First-principles data

Crystal  Space group  Functional  Result
In3GaTe4  I-42m  r2SCAN+rVV10  volume of the unit cell 495.8 Å³; number of formula units Z 2
orthorhombic perovskite BaPbO3  -  PET-OMat-S+D3(BJ) (machine-learned potential)  volume of the unit cell 322.7 Å³; number of atoms in the cell 20
Ba2(O2)Cl2  C2/m  vdW-DF-cx  volume of the unit cell 291.7 Å³; number of formula units Z 2
ReNi4  I4/m, tetragonal  r2SCAN  volume of the unit cell 111.6 Å³; number of atoms in the cell 10
V3W2  R-3m, rhombohedral  SevenNet-l3i5 (machine-learned potential)  volume of the unit cell (hexagonal axes) 216.8 Å³; number of atoms in the cell 15; volume per atom 14.45 Å³
In3Al5N8  Cm, monoclinic  PET-OMat-S (machine-learned potential)  volume of the unit cell (32 atoms) 399.5 Å³
Sc2PtAu  P4/mmm, tetragonal  r2SCAN  volume of the unit cell (4 atoms) 74.04 Å³; volume per atom 18.51 Å³
PrPd4Te2  P42/mnm, tetragonal  r2SCAN  volume of the unit cell 280.8 Å³; number of formula units Z 2; volume per atom 20.06 Å³
La5Rh3In2  I213, cubic  r2SCAN  volume of the unit cell (Z = 4) 1064 Å³; volume per atom 26.61 Å³
Tl2CrUS4  P2/m, monoclinic  r2SCAN  volume of the unit cell 193.7 Å³; number of formula units Z 1; volume per atom 24.21 Å³
Sc2HfTaRu4  R-3m, rhombohedral  r2SCAN  volume of the unit cell (hexagonal axes) 388.8 Å³; number of atoms in the cell 24
UCu2Si2  I4/mmm, tetragonal  r2SCAN  volume of the unit cell 158.2 Å³; number of atoms in the cell 10; volume per atom 15.82 Å³
GaSb  -  PET-MAD-S 1.6+D3(BJ) (machine-learned potential)  volume of the unit cell 227.2 Å³; number of atoms in the cell 8; volume per atom 28.40 Å³
InAlPAs  Pmm2, orthorhombic  HSE06  volume of the unit cell 193.5 Å³; number of formula units Z 2
MgSn3Br2Cl6  C2/m, monoclinic  r2SCAN+rVV10  volume of the unit cell 693.4 Å³; number of formula units Z 2
P2S3  P21/c, monoclinic  PET-OMat-S+D3(BJ) (machine-learned potential)  volume of the unit cell (20 atoms) 431.7 Å³